BiAg2Ca5 (space group I4/mcm) | r2SCAN | total magnetic moment per formula unit: 0.45 μB
CrS2 (space group Pa-3) | PBE | total spin moment: 2.06 μB per formula unit
Ni7Fe5 (space group Cmmm) | HSE06 (remark: another spin order may be lower) | magnetic moment: 21.06 μB per formula unit
IrMnTe (space group F-43m) | HSE06 | total magnetic moment per formula unit: 4.12 μB
Ni2CsSi2 (space group I4/mmm) | r2SCAN | total magnetic moment: 0.00 μB per formula unit
rhombohedral LaOF | optB86b-vdW | M_tot per f.u.: 0.00 μB
AgLaPbCl6 (space group P3) | r2SCAN+rVV10 | total magnetic moment: 0.00 μB per formula unit
InAg2Ce (space group Fm-3m) | PBEsol (remark: other calculations of this phase find no net moment) | magnetic moment per formula unit: 0.70 μB
CoFe2Nb3Ti6 (space group Cmmm) | r2SCAN (remark: another spin order may be lower) | total magnetic moment: 1.46 μB per formula unit
Cr4TiC5 (space group R-3m) | PBEsol (remark: another spin order may be lower) | magnetic moment: 4.29 μB/formula unit
TiLaSrN3 (space group C2/c) | r2SCAN | total spin moment: 0.00 μB per formula unit
PbF2 (space group P4/nmm) | vdW-DF-cx | total spin moment per formula unit: 0.00 μB
NbSe (space group I4_1md) | r2SCAN+rVV10 | magnetic moment: 0.00 μB/formula unit
TiMnCo2 (space group P4/mmm) | LDA | total magnetic moment: 4.19 μB per formula unit
Fe5Co4Pd (space group P4/m) | r2SCAN (remark: another spin order may be lower) | M_tot per f.u.: 22.60 μB
AuFe3 (space group Pm-3m) | PBEsol | magnetic moment per formula unit: 7.74 μB
VNb2Se4 (space group C2/m) | PBEsol (remark: not the ground state) | M_tot per f.u.: 2.10 μB
MnPS4 (space group C2/m) | r2SCAN+rVV10 | net magnetic moment: 0.00 μB per formula unit
Cd2Fe3Si (space group R-3m) | rSCAN (remark: another spin order may be lower) | magnetic moment per formula unit: 7.46 μB
VAlO4 (space group P-1) | HSE06 | magnetic moment per formula unit: 0.00 μB
RuMgY2Cl (space group P4/nmm) | r2SCAN+rVV10 (remark: the magnetic order is undecided) | total magnetic moment: 0.22 μB per formula unit
AlMn (space group Pm-3m) | LDA (remark: another spin order may be lower) | magnetic moment: 1.76 μB per formula unit
Ta2O5 (space group Pmmn) | HSE06 | net moment: 0.00 μB/formula unit
AlNd2NO3 (space group I4mm) | MS-B86bl (remark: doubtful: the cell isn't fully relaxed; other calculations of this phase find no net moment) | total spin moment: 6.00 μB/formula unit